Calculated properties

1. Ru2La2Ge (space group C2/c, monoclinic): DFT-r2SCAN interband contribution to ε_2 at 0.5 eV 44, interband contribution to ε_2 at 0.75 eV 51, interband contribution to ε_2 at 1 eV 38, interband contribution to ε_2 at 1.25 eV 31, interband contribution to ε_2 at 1.5 eV 32, interband contribution to ε_2 at 2 eV 28
2. Pd4Sr3As4 (space group Pmmm, orthorhombic): DFT-r2SCAN interband contribution to ε_2 at 3 eV 8.3, interband contribution to ε_2 at 5 eV 6.1
3. CaIr2P (space group I41/amd): DFT-r2SCAN interband contribution to ε_2 at 3 eV 13, interband contribution to ε_2 at 5 eV 7.1
4. CaRh6In5 (space group Cmmm): DFT-r2SCAN interband contribution to ε_2 at 0.5 eV 29, interband contribution to ε_2 at 0.75 eV 33, interband contribution to ε_2 at 1 eV 29, interband contribution to ε_2 at 1.25 eV 24, interband contribution to ε_2 at 1.5 eV 21, interband contribution to ε_2 at 2 eV 19